Computed values

compound & space group & method & number of 5d electrons per platinum atom in filled states & band center ε_5d − E_F of occupied Pt states [eV] & number of 4s electrons per gallium atom in filled states & band center ε_4s − E_F of occupied Ga states [eV] & number of 4p electrons per gallium atom in filled states & band center ε_4p − E_F of occupied Ga states [eV] \\
\hline
tetragonal Ga6 Pt1 Sr1 & P4/mmm & r2SCAN & 8.9 & -4.05 & 1.1 & -6.75 & 2.2 & -3.57 \\